With GAM, we obtain for tetragonal MnIr₄CuGa₂ (space group P4/mmm, tetragonal) a DOS near EF (about ±0.4 eV) of 0.678 states/eV per atom and a maximum local spin moment of 3.698 μB. With r2SCAN+SOC, we obtain for orthorhombic ordered Zr₀.₅Ti₀.₅AsTe (space group Imm2, orthorhombic) a DOS near EF (about ±0.4 eV) of 0.213 states/eV per atom. With vdW-DF3-opt2, we obtain for tetragonal BaLaSb (space group I4/mmm, tetragonal) a DOS near EF (about ±0.4 eV) of 1.139 states/eV per atom. With DFT-LDA, we obtain for Pt substituting for Cr in rock-salt CrN (space group Fm-3m) (1 in 16) (remark: not the ground state) a DOS near EF (about ±0.4 eV) of 1.069 states/eV per atom, a spin polarization near the Fermi level of 47.59 %, a net μ_spin per cell of 33.06 μB and a maximum local spin moment of 2.190 μB. Calculations on monoclinic Zr₄HfAlN₆ (space group C2/m, monoclinic) ((001) in-plane biaxial strain of -0.5%) with r2SCAN meta-GGA yield a DOS near EF (about ±0.4 eV) of 0.255 states/eV per atom, an energy relative to the unstrained structure of 0.825 meV per atom and an average of the two in-plane principal stresses (tension taken as positive) of -2.013 GPa. Calculations on orthorhombic MgLaCuZn (space group Imm2, orthorhombic) with r2SCAN+SOC yield a DOS near EF (about ±0.4 eV) of 0.523 states/eV per atom. With optB86b-vdW, we obtain for rhombohedral InGa₆N₄As₃ (space group R3m, rhombohedral) a DOS near EF (about ±0.4 eV) of 0.109 states/eV per atom. Calculations on a substitutional Bi impurity at the Ge site in orthorhombic Ni₅CuGe₂ (space group Pbam, orthorhombic) (1 of 8 replaced) with r2SCAN+SOC yield a DOS near EF (about ±0.4 eV) of 0.534 states/eV per atom. Calculations on monoclinic V₈CrMo₃ (space group C2/m, monoclinic) with HSE06 hybrid DFT yield a DOS near EF (about ±0.4 eV) of 0.842 states/eV per atom. Calculations on tetragonal Ni₁₂AlP₃ (space group P4/mmm, tetragonal) (P = 3 GPa) with HISS yield a DOS near EF (about ±0.4 eV) of 0.344 states/eV per atom. With DFT (PBEsol), we obtain for a neutral Ag-on-Pt antisite in PtPdAgGa (space group P4mm) (32-atom cell) a DOS near EF (about ±0.4 eV) of 0.274 states/eV per atom. Calculations on orthorhombic FeGa₂ (space group Pmmm, orthorhombic) with DFT (PBEsol) yield a DOS near EF (about ±0.4 eV) of 0.639 states/eV per atom, a VRH shear modulus G of 66.59 GPa, a polycrystalline Young's modulus (Hill) of 169.2 GPa, a highest Gamma-point phonon wavenumber of the calculated cell of 334.7 cm-1, a maximum local spin moment of 0.896 μB and a Voigt-Reuss-Hill Poisson ratio ν_VRH of 0.271. Calculations on trigonal CoPdAu₂In (space group P3m1, trigonal) (uniaxial [0001] strain of +2%) with HISS yield a DOS near EF (about ±0.4 eV) of 0.331 states/eV per atom, a maximum local spin moment of 2.058 μB, an energy relative to the unstrained structure of 3.179 meV per atom and a uniaxial stress (tension positive) of 1.941 GPa. With vdW-DF, we obtain for Cu2STe (space group R3m) a DOS near EF (about ±0.4 eV) of 0.747 states/eV per atom. Calculations on trigonal Mn₃NbHg₈ (space group P3m1, trigonal) (P = 10 GPa) with r2SCAN meta-GGA yield a DOS near EF (about ±0.4 eV) of 0.386 states/eV per atom, a spin polarization near the Fermi level of -10.85 % and a maximum local spin moment of 4.270 μB. Calculations on hcp titanium with DFT (PBEsol) (remark: doubtful: the average over energy may be far from the value at the Fermi level itself, and can even change the other way) yield a DOS near EF (about ±0.4 eV) of 1.294 states/eV per atom. With r2SCAN meta-GGA, we obtain for a substitutional Sn impurity at the In site in hexagonal ScZrIn (space group P6₃/mmc, hexagonal) (1 of 12 replaced) (remark: doubtful: the cells may differ in a second way, such as a distortion that only some of them made, so their differences needn't come from the stated change) a DOS near EF (about ±0.4 eV) of 1.078 states/eV per atom. With BLYP, we obtain for tetragonal SrMgAl₃ (space group I4̄m2, tetragonal) a DOS near EF (about ±0.4 eV) of 0.307 states/eV per atom. With HSE06 hybrid DFT, we obtain for Cd substituting for Zn in Zn3Ga5 (space group R-3m) (1 in 12) a DOS near EF (about ±0.4 eV) of 0.316 states/eV per atom. With DFT (PBEsol), we obtain for a substitutional Pb impurity at the Ge site (site 2 of 2) in tetragonal ordered La₄Si₀.₅Ge₂.₅ (space group I4̄, tetragonal) (1 of 10 replaced) a DOS near EF (about ±0.4 eV) of 0.633 states/eV per atom. With vdW-DF-C09, we obtain for tetragonal Mo₄Ru₂NiAl₉ (space group P4mm, tetragonal) (cell parameters taken from Ti₄Ru₂NiAl₉) a DOS near EF (about ±0.4 eV) of 0.911 states/eV per atom. Calculations on cubic HfPd₃ (space group Pm3̄m, cubic) with rSCAN yield a DOS near EF (about ±0.4 eV) of 0.403 states/eV per atom. Calculations on orthorhombic PtPdAgIn (space group Cmm2, orthorhombic) with BEEF-vdW yield a DOS near EF (about ±0.4 eV) of 0.330 states/eV per atom. Calculations on monoclinic PtPd₈As₂ (space group C2/m, monoclinic) with MVS yield a DOS near EF (about ±0.4 eV) of 0.632 states/eV per atom. Calculations on ZrTi3N2 (space group Amm2) with HSE06 hybrid DFT yield a DOS near EF (about ±0.4 eV) of 0.358 states/eV per atom, a highest Gamma-point phonon wavenumber of the calculated cell of 620.1 cm-1 and a ΔH_mix relative to Zr₂N (Pnnm) and Ti₂N (Pnnm) of 47.18 meV per atom. With r2SCAN meta-GGA, we obtain for a neutral C interstitial in Rh4Ni (space group I4/mmm) (25-atom cell) a DOS near EF (about ±0.4 eV) of 1.315 states/eV per atom. With HSE06 hybrid DFT, we obtain for a neutral vacancy on the Sc sublattice in tetragonal Mg₇Sc (space group I4/mmm, tetragonal) (simulation box of 72 atoms) a DOS near EF (about ±0.4 eV) of 0.447 states/eV per atom. Calculations on triclinic TaCoIrAl₅ (space group P1, triclinic) with OFR2 yield a DOS near EF (about ±0.4 eV) of 0.466 states/eV per atom. Calculations on a substitutional As impurity at the Si site (site 2 of 3) in tetragonal Sr₂Pd₃ZnSi₄ (space group P4̄m2, tetragonal) (25% As substitution) with rev-vdW-DF2 yield a DOS near EF (about ±0.4 eV) of 0.432 states/eV per atom. With HSE06 hybrid DFT, we obtain for W substituting for Mo (site 2 of 3) in Mo5Ir4Rh (space group P4/mmm) (20% W) a DOS near EF (about ±0.4 eV) of 0.382 states/eV per atom. Calculations on triclinic ordered TaSe₄I₀.₅Cl₀.₅ (space group P1, triclinic) with r2SCAN+D3(BJ) yield a DOS near EF (about ±0.4 eV) of 0.375 states/eV per atom. With HSE06 hybrid DFT, we obtain for a neutral Pt-on-Mo antisite (site 3 of 5) in orthorhombic ordered W₀.₅Mo₂.₅Ir₂Pt (space group Pmm2, orthorhombic) (simulation box of 48 atoms) a DOS near EF (about ±0.4 eV) of 0.443 states/eV per atom.